At the r²SCAN+U level, monoclinic Cs₄PuF₇ (C2/m) shows a volume of 26.8 Å³/atom.
At the r²SCAN+rVV10 level, K2HBr (Pnma) shows a quadrupole coupling size (Br) of 4.19 MHz and a highest NQR line (Br) of 2.29 MHz.
At the r²SCAN with HSE06 band edges level, Cr on amorphous HfO₂ (remark: a learned potential made the glass; doubtful) shows a hole barrier of 3.99 eV.
At the r²SCAN level, rhombohedral RbNdS₂(101̄4) (R3̄m) shows a surface energy of 0.39 J/m2.
At the SCAN level, rhombohedral K₄CdP₂ (R3̄m) shows a computed band gap of 1.17 eV.
At the PBEsol level, rhombohedral ScTaP₂ (R3̄m) (lattice parameters set to ScZrP₂ values) shows a density of states within about 0.2 eV of the Fermi level of 0.396 states/eV per atom, a mean Fermi velocity of 4.982 10⁵ m/s, a Drude plasma energy (mean over directions) of 4.111 eV, a Drude plasma energy (in the basal plane) of 4.367 eV, a Drude plasma energy (along c) of 3.545 eV and a resistivity times mean free path, ρλ (mean over directions) of 16.24 10⁻¹⁶ Ω m².
According to r²SCAN, Cu₂Cd Laves phase (P6₃/mmc) has a plasma energy of 7.0 eV, a root mean square Fermi speed of 0.89 ×10⁶ m/s, a coupling weighted logarithmic mean phonon energy of 12 meV, a coupling weighted root mean square phonon energy of 15 meV, a lambda times mean square phonon energy of 63 meV² and a phonon energy below which half of lambda lies of 12 meV.
According to r²SCAN+rVV10, monoclinic IrTe₅ (C2/m) has a unscreened plasma energy of free electrons of 4.76 eV, a least unscreened plasma energy over polarisations of 4.53 eV, a lowest plasmon of 18.63 eV, a plasmonic quality −ε1/ε2 at 633 nm of 0.41, a sunlight absorbed by an opaque piece of 34 % and a daylight through a 10 nm film of 24 %.